DFT results

Calculations on monoclinic Sr₂ZnGaN (P2₁/m) with r2SCAN yield an E above hull of 84 meV atom⁻¹, an energy of cohesion of 3.06 eV per atom, a total density of states (TDOS) at EF of 0.26 per eV per atom, an unrenormalized Sommerfeld coefficient γ0 of 3.10 mJ/(mol K²) and a density of 4.51 g cm⁻³.

Calculations on Cu4TiS4 (I-42m) (element: Cu) with harmonic phonons in HSE06 (as a correction to r2SCAN's) yield a high-to-low edge ratio of the lowest-lying vibrational band gap with the HSE06 hybrid functional (1 for a gapless spectrum) of 1.14, an E_ZPE from HSE06 phonons of 38.2 meV atom⁻¹, a vibrational entropy at 298 K (HSE06) of 279.0 J/(mol K), an isochoric phonon heat capacity at 298 K (harmonic, HSE06 hybrid functional) of 203.4 J/(mol K), a Cu phonon band center from HSE06 of 117 cm⁻¹ and a HSE06-calculated mean force constant of the copper sublattice of 63 N/m.

With r2SCAN, we obtain for trigonal Ti₂CN₄ (P3̄m1) an entropy at 298.15 K of 104.93 J/(mol K).

Calculations on tetragonal Ti₂CuSn (I4/mmm) with PET-OMat, harmonic, on a structure that the potential relaxed and DFT didn't yield an edge ratio ν_high/ν_low of the lowest-lying vibrational band gap predicted by an ML potential (1 for a gapless spectrum) of 1, a zero-point energy from a machine-learned potential of 30.3 meV atom⁻¹ and a MLIP vibrational entropy S_vib at 298 K of 134.4 J/(mol K).